Calculated properties

Na<sub>4</sub>BaPd<sub>3</sub>F<sub>12</sub> [Im-3] | r²SCAN | volume of the unit cell: 544.4 Å³ | number of atoms in the cell: 40 | volume per atom: 13.61 Å³
PbAl<sub>2</sub>ZrO<sub>6</sub> [P4/mmm] | MACE-MPA-0 (machine-learned potential) | volume of the unit cell (10 atoms): 105.5 Å³